First-principles data

When Ca2InScSe4 (#65) is calculated with r2SCAN+rVV10, the cell volume V (Z = 2) is 409.3 Å³. We ran MACE-MPA-0 (machine-learned potential) on Al3As2Sb (#71) and found that its cell volume V (12 atoms) is 240.7 Å³. When Co7Ga (#225) is calculated with HSE06, the cell volume V (32 atoms) is 373.3 Å³. We ran optB88-vdW on C3GeSi4 (#215) and found that its cell volume V is 103.4 Å³ and its number of formula units Z is 1. We ran PBE0 on KMg(CO3)(HCO3)·H2O (#1) and found that its cell volume V is 145.9 Å³ and its number of formula units Z is 1. When BrF5NaRu (#2) is calculated with r2SCAN+rVV10, the cell volume V is 261.1 Å³ and the number of formula units Z is 2. When Br2CaO4 (#68) is calculated with r2SCAN+D3(BJ), the cell volume V is 434.6 Å³ and the number of atoms in the cell is 28. When H10MgRb2Si2Zn2 (#2) is calculated with r2SCANh, the cell volume V is 264.9 Å³, the number of atoms in the cell is 17 and the volume per atom is 15.58 Å³. When Cd5SSe4 (R3m) is calculated with rSCAN, the cell volume V (hexagonal axes) is 845.6 Å³, the number of atoms in the cell is 30 and the volume per atom is 28.19 Å³. We ran r2SCAN+rVV10 on Rb2SnTe5 (#140) and found that its cell volume V is 1168 Å³ and its number of formula units Z is 4. When PS3Tl (#71) is calculated with HSE06, the cell volume V is 543.0 Å³ and the number of formula units Z is 4. We ran PBEsol+D3 on Br4Sn (#121) and found that its cell volume V (Z = 2) is 323.4 Å³. We ran HSEsol on Bi2Mo2O9 (#14) and found that its cell volume V (104 atoms) is 1501 Å³. We ran LAK on TaWMoP3 (R3) and found that its cell volume V (hexagonal axes, Z = 3) is 272.9 Å³. When Al3As7Ga4 (#160) is calculated with PET-OMat-S (machine-learned potential), the cell volume V (hexagonal axes) is 995.0 Å³ and the number of atoms in the cell is 42. When VP2O6 (C2/c) is calculated with r2SCAN+U, the cell volume V is 420.8 Å³ and the number of atoms in the cell is 36. We ran r2SCAN+SOC on N2NbZr (#187) and found that its cell volume V is 45.18 Å³ and its number of formula units Z is 1. We ran PBE+D3(BJ) on Sb2Se3 (#62) and found that its cell volume V is 527.3 Å³ and its number of formula units Z is 4. We ran PBEsol on Cs2I6Pt (#225) and found that its cell volume V is 1434 Å³ and its number of formula units Z is 4. We ran PET-OMat-S (machine-learned potential) on AlAs3Ga4NP (#8) and found that its cell volume V (Z = 2) is 404.8 Å³. When Br2GaLa3Se (#123) is calculated with r2SCAN+rVV10, the cell volume V (7 atoms) is 226.7 Å³. When AlGaNP (#31) is calculated with PET-OMat-S (machine-learned potential), the cell volume V is 125.2 Å³ and the number of atoms in the cell is 8. When D022-Al3Mg is calculated with PBEsol, the cell volume V is 139.8 Å³ and the number of atoms in the cell is 8. When LiO2RbZn (#119) is calculated with PBEsol, the cell volume V (Z = 2) is 138.9 Å³. We ran MACE-MPA-0 (machine-learned potential) on LiAuO (Fddd) and found that its cell volume V is 632.2 Å³ and its number of formula units Z is 16. We ran PBE on GaScO3 (C2/m) and found that its cell volume V is 242.6 Å³, its number of formula units Z is 4 and its volume per atom is 12.13 Å³. We ran PBEsol on USb2 (Pa-3) and found that its cell volume V (12 atoms) is 388.2 Å³ and its volume per atom is 32.35 Å³. When Cl4CsK3 (#221) is calculated with r2SCAN, the cell volume V is 276.6 Å³ and the number of formula units Z is 1. We ran r2SCAN+rVV10 on Cl4CsHgLi (#40) and found that its cell volume V (Z = 4) is 874.4 Å³. When CdPSbSn (#24) is calculated with r2SCAN+rVV10, the cell volume V is 471.8 Å³, the number of atoms in the cell is 16 and the volume per atom is 29.49 Å³. When Al6Ni3PtRh2 (#25) is calculated with PBEsol, the cell volume V is 152.5 Å³ and the number of formula units Z is 1. When InMoO4 (#109) is calculated with HSE12, the cell volume V is 288.4 Å³ and the number of atoms in the cell is 24.